compound & symmetry & case & theory & density of states within about 0.4 eV of the Fermi level [states/eV per atom] & largest spin moment on one atom [μB] & largest orbital moment on one atom, in size [μB] \\
\hline
MnNi & P4/mmm & at the lattice parameters of MnCu & LDA+SOC & 1.256 & 3.083 & 0.017 \\